DFT results

Crystal  Space group  Method  Remark  Total magnetic moment per formula unit [μB]
Cu2FeSiSe4  Fmm2  DFT (r2SCAN)  -  0.00
Sc4O4TeS2  Amm2  DFT (r2SCAN)  -  0.00
LuIn3O6  R3  DFT (r2SCAN)  -  0.00
AuBiO2  P2/c  DFT (r2SCAN)  -  0.00
Co3Ge2S2  R-3m  DFT (PBE)  -  0.55
Y2O2(CO3)  Cmcm  r²SCAN+D4  -  0.00
pentavanadium octasulfide  C2/m  SCAN+rVV10  other calculations of this phase find no net moment  9.00
KSr2V3O10  P4/mmm  PBE+U  -  0.00
IrCr4Mo  F-43m  DFT (r2SCAN)  -  0.00
Bi2S  P-3m1  r²SCAN+rVV10  -  0.00
Ir2CoMoHf2Si3  Amm2  DFT (PBEsol)  -  0.27
AcNbO4  Cmc21  DFT (r2SCAN)  -  0.00
zirconium(III) chloride  P-1  r²SCAN+rVV10  -  0.00
LaNi2Si2  I4/mmm  DFT (r2SCAN)  -  0.00
calcium diiodide  P-3m1  vdW-DF-cx  -  0.00
Al2Ti2O7  P1  DFT (r2SCAN)  -  0.00
CoFe2Pd3  Cm  BEEF-vdW  another spin order may be lower  8.40
MoMnS3  P21/m  DFT-LDA  not the ground state  1.71
WBiYO6  C2/m  hybrid DFT (HSE06)  -  0.00
Cs2HgCd3Te5  P-1  DFT (r2SCAN)  -  0.00
DyGa3  R-3m  DFT (r2SCAN)  4f moments left out  0.00
Co3Si2  R-3m  DFT (PBEsol)  another spin order may be lower  0.67
GdY2Ag3In3  Amm2  DFT (PBEsol)  another spin order may be lower  7.10
Pb3Eu  P4/mmm  optB88-vdW+U  -  0.00
Ge2Te3  C2  DFT (r2SCAN)  -  0.00
PdCoNi6  P4/mmm  PW91  -  5.95
PtZrSc  Fddd  DFT (PBE)  -  0.00
CuYTe2  P3m1  DFT (PBE)  -  0.00
strontium cyanate  R3c  DFT (r2SCAN)  -  0.00
CdGdCsSe3  Cmcm  RPBE  in its own antiferromagnetic order  0.00
Gd2SiI2  R-3m  DFT (r2SCAN)  -  0.00
Bi2SF4  Cmc21  r²SCAN+rVV10  -  0.00